Computed values

Compound	Symmetry	System	Method	Result
K2CoS2	Ibam	at 300 K	r²SCAN+rVV10	lattice contribution to the thermal conductivity parallel to a 1.7 W/(m·K); lattice thermal conductivity κ$_l$ in the b direction 1.3 W/(m·K); c-axis lattice thermal conductivity 2.8 W/(m·K)
CrGeWO6	P42nm	at 300 K	r²SCAN+U	lattice contribution to the thermal conductivity parallel to a 25 W/(m·K); lattice thermal conductivity κ$_l$ in the b direction 25 W/(m·K); c-axis lattice thermal conductivity 26 W/(m·K)
orthorhombic Rb$_3$Cu$_2$Cl$_7$	Ccce	temperature: 300 K	r²SCAN+rVV10	phonon thermal conductivity (κ$_{ph}$) 0.61 W/(m·K); lattice thermal conductivity κ$_l$ in the absence of isotopic disorder 0.61 W/(m·K); lattice thermal conductivity including grain-boundary scattering (100 nm grains) 0.54 W/(m·K); phonon thermal diffusivity 0.40 mm²/s; isochoric volumetric heat capacity 1.54 MJ/(m³ K); heat-capacity-weighted anharmonic linewidth-to-frequency ratio in percent 7.0
Mg3Mn2O8	Cmce	at 600 K	r²SCAN+U	phonon thermal conductivity (κ$_{ph}$) 4.5 W/(m·K); lattice thermal conductivity κ$_l$ in the absence of isotopic disorder 4.5 W/(m·K); lattice thermal conductivity including grain-boundary scattering (100 nm grains) 3.6 W/(m·K); phonon thermal diffusivity 1.3 mm²/s; isochoric volumetric heat capacity 3.50 MJ/(m³ K); heat-capacity-weighted anharmonic linewidth-to-frequency ratio in percent 3.8
orthorhombic BaRh$_2$Ge$_4$S$_6$	Pbca	temperature: 600 K	DFT (r2SCAN)	lattice contribution to the thermal conductivity parallel to a 2.2 W/(m·K); lattice thermal conductivity κ$_l$ in the b direction 1.3 W/(m·K); c-axis lattice thermal conductivity 1.9 W/(m·K)
Ba2MnTe3	Pnma	at 300 K	r²SCAN+rVV10	lattice contribution to the thermal conductivity parallel to a 1.2 W/(m·K); lattice thermal conductivity κ$_l$ in the b direction 1.9 W/(m·K); c-axis lattice thermal conductivity 1.1 W/(m·K)
hexagonal BaZn(CO$_3$)F$_2$	P6$_3$/m	temperature: 300 K	DFT (r2SCAN)	lattice contribution to the thermal conductivity parallel to a 1.8 W/(m·K); lattice thermal conductivity κ$_l$ in the b direction 1.8 W/(m·K); c-axis lattice thermal conductivity 2.0 W/(m·K)
hexagonal BaSb	P$\bar{6}$m2	temperature: 300 K	r²SCAN+rVV10	lattice contribution to the thermal conductivity parallel to a 2.2 W/(m·K); lattice thermal conductivity κ$_l$ in the b direction 2.2 W/(m·K); c-axis lattice thermal conductivity 1.7 W/(m·K)